Calculated properties

scheelite-type BiAsO4 by r2SCAN → strongest IR peak position 743 1/cm, integrated intensity of the strongest infrared absorption band 2320 km/mol, total IR intensity 5907 km/mol, highest longitudinal-optic (LO) polar mode frequency 861 1/cm
defect chalcopyrite CdIn2Te4 [I-4] by r2SCAN+rVV10 and r2SCAN → strongest IR peak position 161 1/cm, integrated intensity of the strongest infrared absorption band 309 km/mol, total IR intensity 900 km/mol, highest longitudinal-optic (LO) polar mode frequency 185 1/cm
Rb2Ga2P2S9 [Pmn21] by r2SCAN+rVV10 and r2SCAN → strongest IR peak position 548 1/cm, integrated intensity of the strongest infrared absorption band 615 km/mol, total IR intensity 3223 km/mol, highest longitudinal-optic (LO) polar mode frequency 659 1/cm
HfP2S6 [No. 146] by r2SCAN+rVV10 and r2SCAN → strongest IR peak position 568 1/cm, integrated intensity of the strongest infrared absorption band 1517 km/mol, total IR intensity 3940 km/mol, highest longitudinal-optic (LO) polar mode frequency 606 1/cm